crystal & symmetry & theory & result \\
\hline
monoclinic NaBC$_{6}$H$_{3}$F$_{5}$ & P2$_{1}$ & hybrid DFT (HSE06) & calculated band gap 4.99 eV \\
hexagonal ordered Ga$_{0.25}$Al$_{0.75}$ & P6$_{3}$/mmc & DFT (r2SCAN) & formation energy 0.09 eV per atom \\